First-principles data

Formula; Space group; measured; Functional; Heat capacity at 50 K and constant volume [J/(mol K)]; Heat capacity at 100 K and constant volume [J/(mol K)]; Heat capacity at 200 K and constant volume [J/(mol K)]; Heat capacity at 298 K and constant volume [J/(mol K)]; Heat capacity at 600 K and constant volume [J/(mol K)]; Heat capacity at 1000 K and constant volume [J/(mol K)]
Na6WO6; R-3; -; r²SCAN; 34; 112; 217; 264; 307; 317
cubic RhS2; Pa-3; -; r²SCAN; 11.7; 35.4; 59.7; 67.2; 72.9; 74.1
rhombohedral Mn2ScInO6; R3; -; r2SCAN+U; 20; 68; 152; 194; 233; 243
rhombohedral Sr7Zr(BO3)6; R-3; -; r²SCAN; 122; 282; 454; 547; 691; 752
half-Heusler ZrRhBi; -; -; r²SCAN; 24.3; 51.9; 67.8; 71.4; 74.1; 74.4
monoclinic MnPtSbO6; C2/c; -; r2SCAN+U; 18.9; 57.6; 124.2; 163.8; 206.1; 216.9
triclinic MgIn2VO6; P1; -; r2SCAN+U; 23; 69; 149; 191; 232; 243
monoclinic SnTeSe4; P2/m; -; r2SCAN+rVV10; 64.2; 114.0; 139.2; 144.6; 148.2; 149.4
orthorhombic BiTaO4; -; BiTaO4 (phase not stated): heat capacity 119.3 J/(mol K) (298.15 K); r²SCAN; 26.4; 57.0; 97.2; 117.6; 139.2; 145.8
monoclinic Ca5Si2N6; C2/m; -; r²SCAN; 31; 94; 186; 238; 296; 313
inverse perovskite Sc3AlC; -; -; r²SCAN; 13.5; 50.5; 90.0; 106.0; 119.5; 122.5
monoclinic ordered Hg0.5Cd0.5O; C2/m; -; r²SCAN; 15.0; 25.6; 37.2; 42.6; 47.6; 49.0
β-GaO(OH); -; -; r²SCAN; 4.8; 18.4; 43.2; 57.6; 78.0; 88.0
C6H4HgN4S2; C2/c; -; r2SCAN+rVV10; 75; 128; 180; 219; 304; 357
hexagonal Fe2(HPO3)3; P63/m; -; r2SCAN+U; 41; 102; 190; 246; 338; 382
BaTiSi3O9; P-6c2; -; r²SCAN; 36; 90; 175; 228; 304; 330
rhombohedral Sr2NCl; R-3m; -; r²SCAN; 27.6; 60.8; 85.2; 92.4; 97.6; 99.2
Cu3Au-type Ni3Sn; -; Ni3Sn (P63/mmc): heat capacity 101 J/(mol K) (290 to 373 K); r²SCAN; 21.6; 60.0; 86.8; 93.6; 98.0; 99.2
MgAsS3; C2/m; -; r2SCAN+rVV10; 22.5; 59.5; 97.0; 110.5; 121.0; 123.5
monoclinic BiCdSe2I; C2/m; -; r2SCAN+rVV10; 68.5; 102.5; 118.5; 121.5; 124.0; 124.5
Pb(OH)Cl; C2/m; -; r2SCAN+rVV10; 30.4; 50.0; 68.8; 77.6; 87.2; 90.8
K2PdC2; P-3m1; -; r²SCAN; 40.5; 69.5; 94.5; 104.5; 115.0; 120.0
monoclinic ReO3F; P2/c; -; r2SCAN+rVV10; 19.0; 41.5; 73.0; 90.0; 112.0; 119.5
triclinic CuGaBrCl3; P1; -; r2SCAN+rVV10; 60.6; 99.0; 130.2; 139.8; 147.0; 148.8